Simulation summary

Compound & Symmetry & Method & Result \\
\hline
FeGeOSe & Pca21 & r2SCAN+rVV10 & EFG tensor eigenvalue Vzz for Fe 7.73 ×10²¹ V/m²; Fe quadrupolar asymmetry parameter ηQ 0.26; EFG tensor eigenvalue Vzz for Ge -9.02 ×10²¹ V/m²; Ge quadrupolar asymmetry parameter ηQ 0.63; Ge NQCC (absolute value) 42.7 MHz; highest NQR transition frequency for Ge 6.89 MHz \\
CsNaTiF6 & Pbcm & r2SCAN & EFG tensor eigenvalue Vzz for Cs 2.24 ×10²¹ V/m²; Cs quadrupolar asymmetry parameter ηQ 0.74; Cs NQCC (absolute value) 0.186 MHz; highest NQR transition frequency for Cs 0.037 MHz; EFG tensor eigenvalue Vzz for Na -0.198 ×10²¹ V/m²; Na quadrupolar asymmetry parameter ηQ 0.39 \\
Ca2PdPt4Ge3 & P-4m2 & r2SCAN & EFG tensor eigenvalue Vzz for Ca 1.87 ×10²¹ V/m²; Ca quadrupolar asymmetry parameter ηQ 0.08; Ca NQCC (absolute value) 1.85 MHz; highest NQR transition frequency for Ca 0.396 MHz; EFG tensor eigenvalue Vzz for Pd -3.60 ×10²¹ V/m²; Pd quadrupolar asymmetry parameter ηQ 0.00 \\
AlTiVO6 & P42nm & r2SCAN & EFG tensor eigenvalue Vzz for Al 1.33 ×10²¹ V/m²; Al quadrupolar asymmetry parameter ηQ 0.21; Al NQCC (absolute value) 4.73 MHz; highest NQR transition frequency for Al 1.41 MHz; EFG tensor eigenvalue Vzz for Ti 1.33 ×10²¹ V/m²; Ti quadrupolar asymmetry parameter ηQ 0.24 \\
Ba2MnTaS6 & Fm-3m & r2SCAN & EFG tensor eigenvalue Vzz for Ba 0.02 ×10²¹ V/m²; EFG tensor eigenvalue Vzz for S 6.41 ×10²¹ V/m²; S quadrupolar asymmetry parameter ηQ 0.00; S NQCC (absolute value) 10.8 MHz; highest NQR transition frequency for S 5.38 MHz \\
ScMg3Zn4 & I4/mmm & r2SCAN & EFG tensor eigenvalue Vzz for Sc -0.58 ×10²¹ V/m²; Sc quadrupolar asymmetry parameter ηQ 0.00; Sc NQCC (absolute value) 3.07 MHz; highest NQR transition frequency for Sc 0.659 MHz; EFG tensor eigenvalue Vzz for Zn -1.38 ×10²¹ V/m²; Zn quadrupolar asymmetry parameter ηQ 0.12 \\
Cs2PbMnCl6 & Fm-3m & r2SCAN+U+rVV10 & EFG tensor eigenvalue Vzz for Cs 0.00 ×10²¹ V/m²; EFG tensor eigenvalue Vzz for Pb -0.20 ×10²¹ V/m²; Pb quadrupolar asymmetry parameter ηQ 0.00; EFG tensor eigenvalue Vzz for Mn 0.00 ×10²¹ V/m²; EFG tensor eigenvalue Vzz for Cl 8.82 ×10²¹ V/m²; Cl quadrupolar asymmetry parameter ηQ 0.00 \\
ScMgZn2 & Cmcm & r2SCAN & EFG tensor eigenvalue Vzz for Sc -1.77 ×10²¹ V/m²; Sc quadrupolar asymmetry parameter ηQ 0.55; Sc NQCC (absolute value) 9.43 MHz; highest NQR transition frequency for Sc 1.96 MHz; EFG tensor eigenvalue Vzz for Mg 1.07 ×10²¹ V/m²; Mg quadrupolar asymmetry parameter ηQ 0.28 \\
GaTeBr & Cmc21 & r2SCAN+rVV10 & EFG tensor eigenvalue Vzz for Br 38.5 ×10²¹ V/m²; Br quadrupolar asymmetry parameter ηQ 0.04; Br NQCC (absolute value) 288 MHz; highest NQR transition frequency for Br 144 MHz \\
Fr2KTaPo4 & I-42m & r2SCAN+rVV10 & EFG tensor eigenvalue Vzz for Fr -20.5 ×10²¹ V/m²; Fr quadrupolar asymmetry parameter ηQ 0.65; EFG tensor eigenvalue Vzz for K -2.10 ×10²¹ V/m²; K quadrupolar asymmetry parameter ηQ 0.00; K NQCC (absolute value) 3.06 MHz; highest NQR transition frequency for K 1.53 MHz \\
Y4Sc2C3S3 & C2/c & r2SCAN & EFG tensor eigenvalue Vzz for Sc 1.11 ×10²¹ V/m²; Sc quadrupolar asymmetry parameter ηQ 0.27; Sc NQCC (absolute value) 5.91 MHz; highest NQR transition frequency for Sc 1.26 MHz \\
KCaSbS4 & P21/m & r2SCAN+rVV10 & EFG tensor eigenvalue Vzz for K 0.72 ×10²¹ V/m²; K quadrupolar asymmetry parameter ηQ 0.88; K NQCC (absolute value) 1.05 MHz; highest NQR transition frequency for K 0.587 MHz; EFG tensor eigenvalue Vzz for Ca 1.88 ×10²¹ V/m²; Ca quadrupolar asymmetry parameter ηQ 0.84 \\
RaCaSn & Pnma & r2SCAN & EFG tensor eigenvalue Vzz for Ra 16.4 ×10²¹ V/m²; Ra quadrupolar asymmetry parameter ηQ 0.33; EFG tensor eigenvalue Vzz for Ca -0.34 ×10²¹ V/m²; Ca quadrupolar asymmetry parameter ηQ 0.63; Ca NQCC (absolute value) 0.334 MHz; highest NQR transition frequency for Ca 0.069 MHz \\
NiRh3Ga2 & P4/mmm & r2SCAN & EFG tensor eigenvalue Vzz for Ni -3.46 ×10²¹ V/m²; Ni quadrupolar asymmetry parameter ηQ 0.00; Ni NQCC (absolute value) 13.6 MHz; highest NQR transition frequency for Ni 6.78 MHz; EFG tensor eigenvalue Vzz for Ga -0.82 ×10²¹ V/m²; Ga quadrupolar asymmetry parameter ηQ 0.00 \\
Sc8CTe3S3 & R-3m & r2SCAN & EFG tensor eigenvalue Vzz for C 0.04 ×10²¹ V/m²; EFG tensor eigenvalue Vzz for Te 9.02 ×10²¹ V/m²; Te quadrupolar asymmetry parameter ηQ 0.28; EFG tensor eigenvalue Vzz for S -1.34 ×10²¹ V/m²; S quadrupolar asymmetry parameter ηQ 0.97; S NQCC (absolute value) 2.25 MHz \\
Ti3W & P21/m & r2SCAN & EFG tensor eigenvalue Vzz for W 11.6 ×10²¹ V/m²; W quadrupolar asymmetry parameter ηQ 0.35 \\
Ag2MgF5 & Pbcn & r2SCAN & EFG tensor eigenvalue Vzz for Ag -6.61 ×10²¹ V/m²; Ag quadrupolar asymmetry parameter ηQ 0.45; EFG tensor eigenvalue Vzz for Mg -0.73 ×10²¹ V/m²; Mg quadrupolar asymmetry parameter ηQ 0.05; Mg NQCC (absolute value) 3.54 MHz; highest NQR transition frequency for Mg 1.06 MHz \\
RbNdS2 & R-3m & r2SCAN+rVV10 & EFG tensor eigenvalue Vzz for Rb -5.34 ×10²¹ V/m²; Rb quadrupolar asymmetry parameter ηQ 0.00; Rb NQCC (absolute value) 17.2 MHz; highest NQR transition frequency for Rb 8.62 MHz; EFG tensor eigenvalue Vzz for S 0.064 ×10²¹ V/m²; S quadrupolar asymmetry parameter ηQ 0.00 \\
PrCo9Si4 & I4/mcm & r2SCAN & EFG tensor eigenvalue Vzz for Si -1.87 ×10²¹ V/m²; Si quadrupolar asymmetry parameter ηQ 0.47 \\
ZrAuB & Cmcm & r2SCAN & EFG tensor eigenvalue Vzz for Zr -1.89 ×10²¹ V/m²; Zr quadrupolar asymmetry parameter ηQ 0.58; Zr NQCC (absolute value) 8.04 MHz; highest NQR transition frequency for Zr 2.28 MHz; EFG tensor eigenvalue Vzz for B 0.58 ×10²¹ V/m² \\
RbYSi2O6 & C2/c & r2SCAN & EFG tensor eigenvalue Vzz for Si -4.18 ×10²¹ V/m²; Si quadrupolar asymmetry parameter ηQ 0.09 \\
YAlWO6 & P-31c & r2SCAN & EFG tensor eigenvalue Vzz for Y -2.60 ×10²¹ V/m²; Y quadrupolar asymmetry parameter ηQ 0.00; EFG tensor eigenvalue Vzz for Al -0.138 ×10²¹ V/m²; Al quadrupolar asymmetry parameter ηQ 0.00; Al NQCC (absolute value) 0.488 MHz; highest NQR transition frequency for Al 0.146 MHz \\
La2ZnN2 & I4/mmm & r2SCAN & EFG tensor eigenvalue Vzz for La 10.1 ×10²¹ V/m²; La quadrupolar asymmetry parameter ηQ 0.00; La NQCC (absolute value) 50.1 MHz; highest NQR transition frequency for La 10.7 MHz; EFG tensor eigenvalue Vzz for Zn -8.98 ×10²¹ V/m²; Zn quadrupolar asymmetry parameter ηQ 0.00 \\
Ca2Pd3PtGa4 & P-4m2 & r2SCAN & EFG tensor eigenvalue Vzz for Ca 0.93 ×10²¹ V/m²; Ca quadrupolar asymmetry parameter ηQ 0.17; Ca NQCC (absolute value) 0.921 MHz; highest NQR transition frequency for Ca 0.197 MHz \\
Ba2Sr2Bi2S & I4/mmm & r2SCAN+rVV10 & EFG tensor eigenvalue Vzz for Ba -9.26 ×10²¹ V/m²; Ba quadrupolar asymmetry parameter ηQ 0.00; Ba NQCC (absolute value) 52.9 MHz; highest NQR transition frequency for Ba 26.4 MHz; EFG tensor eigenvalue Vzz for Sr -11.4 ×10²¹ V/m²; Sr quadrupolar asymmetry parameter ηQ 0.14 \\
Fr3OAt & P63/mmc & r2SCAN+rVV10 & EFG tensor eigenvalue Vzz for At -1.49 ×10²¹ V/m²; At quadrupolar asymmetry parameter ηQ 0.00 \\
Cu2AuSnSe4 & I-42m & r2SCAN & EFG tensor eigenvalue Vzz for Se 21.6 ×10²¹ V/m²; Se quadrupolar asymmetry parameter ηQ 0.41 \\
Ca3PtN & Pnma & r2SCAN & EFG tensor eigenvalue Vzz for N -0.21 ×10²¹ V/m²; N quadrupolar asymmetry parameter ηQ 0.77; N NQCC (absolute value) 0.102 MHz; highest NQR transition frequency for N 0.097 MHz \\
C10H14MnN8O2 & P-1 & r2SCAN+rVV10 & EFG tensor eigenvalue Vzz for Mn -1.65 ×10²¹ V/m²; Mn quadrupolar asymmetry parameter ηQ 0.58; Mn NQCC (absolute value) 13.1 MHz; highest NQR transition frequency for Mn 3.72 MHz; EFG tensor eigenvalue Vzz for O -12.0 ×10²¹ V/m²; O quadrupolar asymmetry parameter ηQ 0.69 \\
SrMoSbO6 & P-31c & r2SCAN+U & EFG tensor eigenvalue Vzz for O 5.37 ×10²¹ V/m²; O quadrupolar asymmetry parameter ηQ 0.69; O NQCC (absolute value) 3.32 MHz; highest NQR transition frequency for O 0.926 MHz \\
TiMnRh2 & P4/mmm & r2SCAN & EFG tensor eigenvalue Vzz for Ti 1.60 ×10²¹ V/m²; Ti quadrupolar asymmetry parameter ηQ 0.00; Ti NQCC (absolute value) 9.57 MHz; highest NQR transition frequency for Ti 2.05 MHz; EFG tensor eigenvalue Vzz for Mn 0.56 ×10²¹ V/m²; Mn quadrupolar asymmetry parameter ηQ 0.00 \\
FeVAsO6 & P42nm & r2SCAN+U & EFG tensor eigenvalue Vzz for Fe -1.81 ×10²¹ V/m²; Fe quadrupolar asymmetry parameter ηQ 0.94; EFG tensor eigenvalue Vzz for V 8.91 ×10²¹ V/m²; V quadrupolar asymmetry parameter ηQ 0.18; V NQCC (absolute value) 11.2 MHz; highest NQR transition frequency for V 2.39 MHz \\